Computed values

Formula; Space group; Case; Method; Remark; Result; measured
PaYSe4; C2/m, monoclinic; -; r²SCAN+rVV10; -; effective mass of electrons 6.30 m₀; -
CH3Br; Cmc2_1, orthorhombic; -; r²SCAN+rVV10; -; "energy above hull (E_hull) 44 meV/atom; cohesive energy 3.43 eV/atom; density 2.49 g/cm3"; -
CuAuCs2TeSe; P1, triclinic; -; HSE06; -; theoretical bandgap energy 2.4 eV; -
Zr2Sc3CaN6; C2/m, monoclinic; -; r²SCAN; -; "Sc 3d electron count per atom (filled states) 1.4; occupied Sc 3d band centre relative to EF -3.68 eV; Zr 4d electron count per atom (filled states) 2.2; occupied Zr 4d band centre relative to EF -4.27 eV; N 2p electron count per atom (filled states) 4.3; occupied N 2p band centre relative to EF -3.83 eV"; -
NiBaO2; Cmcm, orthorhombic; Ni monovacancy; r²SCAN with HSE06 band edges; further charges may be stable; "zero-phonon line (ZPL) for electron capture at q = -1 2.21 eV; reorganisation energy λ for electron capture by a centre of charge -1 0.43 eV; average vibrational quantum for electron capture by a centre of charge -1 43 meV; lower bound on the HR factor for electron capture at charge -1 10.0; classical electron capture barrier ΔEb (initial charge -1) 1.82 eV; vertical emission energy for radiative electron capture by the -1 state 1.78 eV"; -
Sr3Cu4Sn4; Immm; -; r²SCAN; -; "unscreened Drude ħω_p 3.91 eV; smallest eigenvalue of the unscreened plasma frequency tensor 3.14 eV; lowest plasmon excitation energy 12.05 eV; localized surface plasmon resonance quality factor −ε1/ε2 at 633 nm 0.08; total solar absorptance of an opaque surface 47 %; VLT (10 nm film) 40 %"; -
Al2BiLaO6; Cmc2_1, orthorhombic; -; DD-RSH-CAM with spin-orbit coupling; -; theoretical bandgap energy 5.0 eV; -
CuZn2AlS4; I-42m; -; r²SCAN; -; "stiffness matrix element C11 112 GPa; stiffness matrix element C12 66.8 GPa; stiffness matrix element C13 68.9 GPa; stiffness matrix element C33 115 GPa; stiffness matrix element C44 51.2 GPa; stiffness matrix element C66 51.1 GPa"; -
Sn2Ir3Mg2; R-3m, rhombohedral; -; r²SCAN; metallic, and in good metals electrons carry most of the heat; "Pugh ratio (K/G) 2.28; longitudinal sound velocity 4.41 km/s; S-wave velocity VS 2.32 km/s; mean sound velocity vm 2.59 km/s; Debye temperature θD 296 K; minimum lattice thermal conductivity κ_min 0.74 W m-1 K-1"; -
K3CeNp2O9; Cm; -; r²SCAN; -; "electron density-of-states effective mass 33 m₀; CB effective density of states at 300 K 4.7e+21 cm⁻³; energy distance to the next-lowest conduction band with the same spin orientation 0.04 eV; energy offset to the CBM of the other spin channel 0.02 eV; effective mass (holes) 24 m₀; hole DOS mass mdh 10 m₀"; -
Bi2In4Ca; C2/m, monoclinic; -; HSE06; -; formation enthalpy -0.2 eV/atom; -
Au5Ag; P-62m; -; r²SCAN+SOC; -; D(E) averaged from about 0.2 eV below to about 0.2 eV above EF 0.287 states/eV per atom; -
Cu5PtPd6; P2/m, monoclinic; -; r²SCAN; -; V/N 14 Å³/atom; -
ordered Mo0.5W0.5C; P-6m2, hexagonal; -; HSE06; -; theoretical bandgap energy 0.0 eV; band gap 0 eV (hexagonal, a metal, no gap)
TaNbS4; Pm; -; HSE06; -; theoretical direct band gap 0.63 eV; -
HgMn3S2Te2; P3m1, trigonal; -; PET-OMat-S (machine-learned potential); not the ground state; lowest zone-centre optic mode frequency (negative when imaginary) 20.77 1/cm; -
In2SrN2; P6_3/mmc, hexagonal; at 600 K; r²SCAN; -; "percentage ratio of third-order to harmonic forces under classical thermal sampling 24; percentage contribution of four-phonon processes to the scattering of heat-carrying phonons 10; Wigner coherence term as a percentage of total κL 4"; -
SnCdMgS3; P3m1, trigonal; +0.5% biaxial strain in the (11-20) plane; PET-OMat-S (machine-learned potential); -; lowest zone-centre optic mode frequency (negative when imaginary) 57.03 1/cm; -
L12 AuCu3; Pm-3m; -; SevenNet-l3i5 (machine-learned potential); -; "Voigt–Reuss–Hill shear modulus 36.57 GPa; polycrystalline Young's modulus (Hill) 101.3 GPa; elastic modulus C11 174.0 GPa; elastic modulus C12 133.8 GPa; elastic modulus C44 54.58 GPa; Poisson's ratio (Voigt–Reuss–Hill average) 0.385"; "C11 187 GPa (L1_2, single crystal, 298 K), C12 138.3 GPa (single crystal), C44 68 GPa (L1_2, single crystal, 298 K); AuCu3 (fcc, Fm-3m): Young's modulus 114.74 GPa (polycrystal)"
calcium orthostannate (Ca2SnO4); Imma, orthorhombic; -; r²SCAN; -; "stiffness matrix element C44 56.4 GPa; stiffness matrix element C55 57.3 GPa; stiffness matrix element C66 19.4 GPa"; -
Zn3LaAs3; P6_3/m, hexagonal; -; r²SCAN; -; r2SCAN band gap without spin-orbit coupling 0.70 eV; -
MgIn/Si(110); -; -; r²SCAN with HSE06 band edges; this method failed its lab check; "n-type Schottky barrier height 0.54 eV; p-type Schottky barrier height 0.58 eV"; -
Na2Ag2ThS4; C2/m; -; HSE06; -; theoretical bandgap energy 2.6 eV; -
TaIrSi; Pnma; Ag substituting for Ta, 1 in 8; r²SCAN; -; D(E) averaged from about 0.4 eV below to about 0.4 eV above EF 0.370 states/eV per atom; -
PdNiS2; P-4m2, tetragonal; -; r²SCAN; -; "ε2 at 3 eV excluding the intraband (Drude) term 13; ε2 at 5 eV excluding the intraband (Drude) term 7.3"; -
CuCeK2F8; P-1, triclinic; -; HSE06; -; theoretical direct band gap 3.26 eV; -
tungsten ditelluride (WTe2); P-6m2, hexagonal; -1.5% biaxial strain in the (0001) plane, other dimensions held; r²SCAN+rVV10; -; "reciprocal of the direction-averaged inverse hole effective mass 0.621 m₀; energy difference ΔE with respect to the unstrained lattice 6.290 meV/atom; average of the two in-plane principal stresses (tension taken as positive) -2.583 GPa"; -
InZr2N; Cmcm, orthorhombic; -; r²SCAN; -; "unscreened Drude ħω_p 3.60 eV; smallest eigenvalue of the unscreened plasma frequency tensor 3.02 eV; lowest plasmon excitation energy 14.36 eV; total solar absorptance of an opaque surface 45 %; VLT (10 nm film) 26 %; energy width ΔE of the hyperbolic window 0.00 eV"; -
AlPdCu2Se4; I-42m, tetragonal; -; r²SCAN; -; "CIELAB lightness L* 55; CIE a* 45; b* value 39; chroma C* 60"; -
NaFeO3; R-3; -; r²SCAN; -; lowest zone-centre optic mode frequency (negative when imaginary) 192.1 1/cm; -
Ir2CsSb2; I4/mmm, tetragonal; -; r²SCAN+rVV10; -; "magnitude of e²qQ/h at the Sb site 149 MHz; highest Sb NQR frequency 44.7 MHz"; -
SnInSc4N; Cmcm, orthorhombic; -; r²SCAN; -; formation enthalpy -1.1 eV/atom; -